First-principles data

Cu2MgSiTe4 (I-42m); at 0 K, r2SCAN; maximum clamped Pockels coefficient r^S: 6.08 pm/V; clamped n³r/ε in the optimal direction (ε parallel to the applied field): 15.92 pm/V; largest n³r at constant strain: 170.9 pm/V